Calculated properties

compound & space group & case & method & result \\
\hline
Ba5Ti2N6 & P-1 & calculated at 300 K & r2SCAN meta-GGA & size of cubic forces relative to harmonic forces in per cent for classical thermal motion 15; percentage contribution of four-phonon processes to the scattering of heat-carrying phonons 15; Wigner coherence term as a percentage of total κL 27 \\
ε-indium monoselenide & - & calculated at 300 K & r2SCAN+rVV10 & size of cubic forces relative to harmonic forces in per cent for classical thermal motion 19; percentage contribution of four-phonon processes to the scattering of heat-carrying phonons 15; Wigner coherence term as a percentage of total κL 1 \\
Ce2CdO2Se2 & P42/nmc & calculated at 300 K & r2SCAN meta-GGA & size of cubic forces relative to harmonic forces in per cent for classical thermal motion 19; percentage contribution of four-phonon processes to the scattering of heat-carrying phonons 8; Wigner coherence term as a percentage of total κL 4 \\
silver ditungstate (Ag2W2O7) & P-1 & calculated at 300 K & r2SCAN meta-GGA & size of cubic forces relative to harmonic forces in per cent for classical thermal motion 15; percentage contribution of four-phonon processes to the scattering of heat-carrying phonons 19; Wigner coherence term as a percentage of total κL 28 \\
CuZnCr4S8 & F-43m & calculated at 600 K & r2SCAN meta-GGA & size of cubic forces relative to harmonic forces in per cent for classical thermal motion 25; percentage contribution of four-phonon processes to the scattering of heat-carrying phonons 10; Wigner coherence term as a percentage of total κL 4 \\
Bi2CdGeO6 & Pbcn & calculated at 300 K & r2SCAN meta-GGA & size of cubic forces relative to harmonic forces in per cent for classical thermal motion 16; percentage contribution of four-phonon processes to the scattering of heat-carrying phonons 16; Wigner coherence term as a percentage of total κL 47 \\
CaZnZr2N4 & Cmcm & at 300 K & r2SCAN meta-GGA & size of cubic forces relative to harmonic forces in per cent for classical thermal motion 13; percentage contribution of four-phonon processes to the scattering of heat-carrying phonons 18; Wigner coherence term as a percentage of total κL 19 \\
BiFe(BO3)2 & R-3 & calculated at 600 K & r2SCAN+U & size of cubic forces relative to harmonic forces in per cent for classical thermal motion 20; percentage contribution of four-phonon processes to the scattering of heat-carrying phonons 15; Wigner coherence term as a percentage of total κL 25 \\
BiIn2TaO8 & Cmmm & at 600 K & r2SCAN meta-GGA & size of cubic forces relative to harmonic forces in per cent for classical thermal motion 21; percentage contribution of four-phonon processes to the scattering of heat-carrying phonons 19; Wigner coherence term as a percentage of total κL 11 \\
Li2B3O4F3 & P212121 & calculated at 300 K & r2SCAN meta-GGA & size of cubic forces relative to harmonic forces in per cent for classical thermal motion 13 \\
Cs2SnSe3 & C2/m & calculated at 300 K & r2SCAN+rVV10 & size of cubic forces relative to harmonic forces in per cent for classical thermal motion 23; percentage contribution of four-phonon processes to the scattering of heat-carrying phonons 31; Wigner coherence term as a percentage of total κL 30 \\
BaCu2GeS4 & P3121 & at 300 K & r2SCAN meta-GGA & size of cubic forces relative to harmonic forces in per cent for classical thermal motion 21; percentage contribution of four-phonon processes to the scattering of heat-carrying phonons 8; Wigner coherence term as a percentage of total κL 11 \\
MnSn2(BO3)2 & C2/m & calculated at 300 K & r2SCAN+U+rVV10 & size of cubic forces relative to harmonic forces in per cent for classical thermal motion 15; percentage contribution of four-phonon processes to the scattering of heat-carrying phonons 7; Wigner coherence term as a percentage of total κL 6 \\
SrCa2Sb2 & P-3m1 & calculated at 300 K & r2SCAN+rVV10 & size of cubic forces relative to harmonic forces in per cent for classical thermal motion 19; percentage contribution of four-phonon processes to the scattering of heat-carrying phonons 8; Wigner coherence term as a percentage of total κL 2 \\
monocalcium aluminate (CaAl2O4) & P63 & calculated at 600 K & r2SCAN meta-GGA & size of cubic forces relative to harmonic forces in per cent for classical thermal motion 20; percentage contribution of four-phonon processes to the scattering of heat-carrying phonons 22; Wigner coherence term as a percentage of total κL 59 \\
Sr4Se3S & R-3m & at 300 K & r2SCAN+rVV10 & size of cubic forces relative to harmonic forces in per cent for classical thermal motion 19; percentage contribution of four-phonon processes to the scattering of heat-carrying phonons 12; Wigner coherence term as a percentage of total κL 2 \\
K3SbS4 & Cmc21 & at 300 K & r2SCAN+rVV10 & size of cubic forces relative to harmonic forces in per cent for classical thermal motion 22; percentage contribution of four-phonon processes to the scattering of heat-carrying phonons 27; Wigner coherence term as a percentage of total κL 44 \\
NaHg2O2I & P6222 & calculated at 300 K & r2SCAN meta-GGA & size of cubic forces relative to harmonic forces in per cent for classical thermal motion 20; percentage contribution of four-phonon processes to the scattering of heat-carrying phonons 17; Wigner coherence term as a percentage of total κL 13 \\
CaAl2Te4 & P4/nbm & calculated at 300 K & r2SCAN+rVV10 & size of cubic forces relative to harmonic forces in per cent for classical thermal motion 18; percentage contribution of four-phonon processes to the scattering of heat-carrying phonons 13; Wigner coherence term as a percentage of total κL 6 \\
α-vanadium pentoxide & Pmmn & calculated at 600 K & r2SCAN+rVV10 & size of cubic forces relative to harmonic forces in per cent for classical thermal motion 21; percentage contribution of four-phonon processes to the scattering of heat-carrying phonons 22; Wigner coherence term as a percentage of total κL 17 \\
M'-terbium tantalate & - & calculated at 300 K & r2SCAN meta-GGA & size of cubic forces relative to harmonic forces in per cent for classical thermal motion 14; percentage contribution of four-phonon processes to the scattering of heat-carrying phonons 4; Wigner coherence term as a percentage of total κL 4 \\
BaAlSiH & P3m1 & calculated at 300 K & r2SCAN meta-GGA & size of cubic forces relative to harmonic forces in per cent for classical thermal motion 20; percentage contribution of four-phonon processes to the scattering of heat-carrying phonons 5; Wigner coherence term as a percentage of total κL 1 \\
K2Mn3S4 & P2/c & calculated at 300 K & r2SCAN meta-GGA & size of cubic forces relative to harmonic forces in per cent for classical thermal motion 23; percentage contribution of four-phonon processes to the scattering of heat-carrying phonons 21; Wigner coherence term as a percentage of total κL 16 \\
cubic antiperovskite Ca3BiN & - & calculated at 300 K & r2SCAN meta-GGA & size of cubic forces relative to harmonic forces in per cent for classical thermal motion 14; percentage contribution of four-phonon processes to the scattering of heat-carrying phonons 8; Wigner coherence term as a percentage of total κL 5 \\